La₂LuMg₃N₃O₃ (space group C2/m) by AM05 => conduction-band effective mass 0.31 m_0
C₈H₉NOS (space group P1̄), at 1.5 GPa by SCAN+rVV10 (remark: doubtful) => conduction-band effective mass 2.92 m_0
brownmillerite-type AlMnO₅Sr₂ by r2SCAN+U => conduction-band effective mass 0.62 m_0
KCN₄HO₅ (space group Cc) by DFT (r2SCAN) => conduction-band effective mass 5.40 m_0
SrInI3 (space group Cmcm) by r2SCAN+rVV10 => conduction-band effective mass 0.57 m_0
MoNa₂S₄ (space group P2₁/m) by r2SCAN+rVV10 => conduction-band effective mass 0.91 m_0
AgF₆Na₅ (space group C2/m) by DFT (r2SCAN) => conduction-band effective mass 0.62 m_0
NaNpGeO5 (space group C2/c) by DFT (r2SCAN) => conduction-band effective mass 12.00 m_0
N₈O₆P₆Yb₃ (space group P3̄) by DFT (r2SCAN) => conduction-band effective mass 0.65 m_0
Br₉Cr₂PbRb₃ (space group Cm) by r2SCAN+U+rVV10 => conduction-band effective mass 0.83 m_0
CaO₃Zr (space group Cmcm) by DFT (r2SCAN) => conduction-band effective mass 0.69 m_0
2H-CsF₃Ni by r2SCAN+U => conduction-band effective mass 31.00 m_0
H₂MnO₈S₂ (space group P2₁/c) by r2SCAN+U => conduction-band effective mass 0.58 m_0
IO₂RaSb (space group Cmcm) by r2SCAN+rVV10 => conduction-band effective mass 0.73 m_0
Pt₄Sb₄Ti₃ (space group I4̄2m) by DFT (r2SCAN) => conduction-band effective mass 1.00 m_0
Cs₃F₅ (space group Fdd2) by DFT (r2SCAN) => conduction-band effective mass 43.00 m_0
Cs₂O₁₂Pu₃Y (space group C2/m) by DFT (r2SCAN) => conduction-band effective mass 5.30 m_0
Al₃B₄O₁₂Tl (space group R32) by DFT (r2SCAN) => conduction-band effective mass 0.55 m_0
CsAs4N3O6 (space group P6/mmm) by mBJ => conduction-band effective mass 0.50 m_0
Cu2CdSiSe2Te2 (space group C2) by LAK => conduction-band effective mass 0.13 m_0
C₁₈H₁₂N₂Se₂ (space group C2) by HSE06+D3(BJ) (remark: doubtful) => conduction-band effective mass 3.33 m_0
Rb2NaTlCl6 (space group P21/c) by r2SCAN+rVV10 => conduction-band effective mass 0.76 m_0
S₃Se₃Te₂W₄ (space group P1) by DFT (LDA) => conduction-band effective mass 0.51 m_0
ordered Mg₀.₇₅Cd₀.₂₅O (space group Pmmm) by DFT (r2SCAN) => conduction-band effective mass 0.32 m_0
AlBr₆Sc (space group Fm3̄m), same cell size and shape as ScGaBr₆ by MS2 => conduction-band effective mass 0.51 m_0
C₆H₇NO₃ (space group P2₁/m) by r2SCAN+rVV10 => conduction-band effective mass 3.10 m_0
Tl2MnGeCl6 (space group R-3) by r2SCAN+U+rVV10 => conduction-band effective mass 0.67 m_0
Ba₂CeMnS₅ (space group Cmc2₁) by r2SCAN+rVV10 => conduction-band effective mass 28.00 m_0
C6H6N2O2Te (space group P-1) by r2SCAN+D3(BJ) => conduction-band effective mass 2.13 m_0
B₂O₄Sr (space group Cccm), same cell size and shape as CaB₂O₄ by DFT (r2SCAN) => conduction-band effective mass 0.90 m_0
Ag3SO4F (space group P-43m), -3.6% biaxial strain in the (001) plane by DFT (r2SCAN) => conduction-band effective mass 0.44 m_0
GaN₃ScY (space group Imm2), at 7.5 GPa by LAK => conduction-band effective mass 0.40 m_0